LDA run on tetragonal Ba4SSe3 in #123 finished: cell volume = 268.0 Å³, number of atoms in the cell = 8
PBEsol run on rhombohedral AlScO3 in #155 finished: unit-cell volume (hexagonal axes, Z = 6) = 301.8 Å³
r2SCAN run on orthorhombic Hf2N in #58 finished: cell volume V = 91.89 Å³, number of formula units Z = 2
r2SCAN run on tetragonal RuVTa in #107 finished: unit-cell volume (6 atoms) = 89.28 Å³, volume per atom = 14.88 Å³
PBE+rVV10L run on Os in P63/mmc finished: conventional cell volume = 28.39 Å³, number of atoms in the cell = 2
optB86b-vdW run on HgTe in P3221 finished: cell volume = 186.2 Å³, number of atoms in the cell = 6
r2SCAN run on tetragonal La3BaAs3S in #123 finished: unit cell volume (8 atoms) = 244.2 Å³
revPBE0 run on Cd4Zn2SeS3Te2 in C2 finished: cell volume V (Z = 2) = 659.4 Å³